La2Pt5Zn3 (Ibam)
functional: r²SCAN
N(E_F) including spin-orbit coupling: 0.29 per eV per atom
atomization energy per atom with SOC: 4.65 eV/atom

SrPd4SnP2 (P4/mmm)
functional: r²SCAN
L* value: 74
CIE a*: 9
b* (CIELAB color): 7
chroma (C*_ab): 12

SnSb2Se5 (P1)
functional: r2SCAN+rVV10 and r2SCAN
remark: signs depend on the cell's orientation
e31 component of the piezoelectric stress tensor: -0.06 C/m2
e32 component of the piezoelectric stress tensor: 0.17 C/m2
e33 component of the piezoelectric stress tensor: 0.28 C/m2
e34 component of the piezoelectric stress tensor: -0.02 C/m2
e35 component of the piezoelectric stress tensor: -0.10 C/m2
e36 component of the piezoelectric stress tensor: 0.15 C/m2

Cd2OTe (I-42d), interstitial H
functional: a hydrogen-like model (on r2SCAN's band mass)
remark: a hydrogen-like estimate
donor ionization energy: 0.01 eV
depth of the deepest CTL from the closest band edge: 0.01 eV

AuF (P21/m)
functional: r2SCAN+rVV10
E_f: -0.75 eV/atom

alpha-Hf(HPO4)2·H2O, hole self-trapping
functional: r2SCAN+rVV10
E_trap: 1.36 eV
E_t − E_v: 3.42 eV
energy cost of the lattice distortion: 2.06 eV
hopping barrier: 0.57 eV

MgGeI4 (C2/m)
functional: r2SCAN+rVV10
E_f: -0.76 eV/atom

BaTcBr6 (C2/m)
functional: r2SCAN+rVV10 shifted to the HSE06 gap
long-wavelength limit of the optical refractive index n_∞: 2.26
electronic dielectric constant: 5.13
index of refraction at 589 nm: 2.50
long-wavelength birefringence: 0.082
birefringence value (Δn) at λ = 589 nm: 0.068
energy at which direct absorption first reaches 1 per micrometre: 2.50 eV

Sc3TiPt12 (P4/mmm)
functional: r²SCAN
elastic shear modulus: 103 GPa
modulus of elasticity: 269 GPa
ν: 0.30
density: 16.8 g/cc
K: 228 GPa
universal anisotropy: 0.24

trigonal BeF2 (10-10) on tetragonal CuInS2 (101)
functional: r2SCAN+rVV10 with HSE06 band edges
valence band lineup (film measured from the substrate): -5.91 eV
conduction band lineup (film measured from the substrate): 3.97 eV

CaPd2Pt3 (P6/mmm)
functional: r²SCAN
N(E_F) including spin-orbit coupling: 0.59 per eV per atom

Sc3Co2Ru (P4/mmm)
functional: r²SCAN
real part of the relative permittivity at 633 nm: 5.4
imaginary part of the dielectric function at 633 nm: 15